## tetragonal NbW$_3$ (space group P4/mmm, tetragonal)
DFT (PBEsol) results
lowest ω$_{opt}$(Γ) (< 0 if imaginary): 151.5 1/cm
α$_V$/3 (300 K): 4.537 ×10⁻⁶ K⁻¹
in-plane (⊥ c) coefficient of linear thermal expansion at room temperature: 4.545 ×10⁻⁶ K⁻¹
linear thermal expansion coefficient parallel to the c axis at room temperature: 4.521 ×10⁻⁶ K⁻¹
macroscopic Grüneisen parameter at room temperature: 1.603
isobaric heat capacity C$_p$ at room temperature: 95.68 J/(mol K)

## rhombohedral NaPdF$_6$ (space group R$\bar{3}$, rhombohedral)
r2SCAN meta-GGA results
energy above the convex hull: 0.0 meV per atom
E$_{coh}$ per atom: 3.02 eV per atom
density of states at the Fermi energy: 0.72 per eV per atom
Sommerfeld constant without mass enhancement: 13.60 mJ/(mol K²)
mass per unit volume: 3.72 g/cm^3